First-principles data

Compound & Symmetry & Theory & Result \\
\hline
tetragonal VCoGe₂ & P4/nmm, no. 129 & HISS & unit cell volume 105.0 Å³; number of atoms in the cell 8; volume per atom 13.13 Å³ \\
Ni3PdPt4Bi8 & P-3m1 & PET-OMat-S (machine-learned potential) & unit cell volume 354.4 Å³; number of formula units Z 1 \\